* orthorhombic TiBrCl3 (#31): r2SCAN+rVV10 volume 30.3 Å³/atom
* FrVN2 (Fd-3m): r2SCAN volume 18.4 Å³/atom
* monoclinic Ag2Al2Se3Te (#5): r2SCAN volume 26.1 Å³/atom
* La2Pd6Si (R-3m): r2SCAN volume 18.7 Å³/atom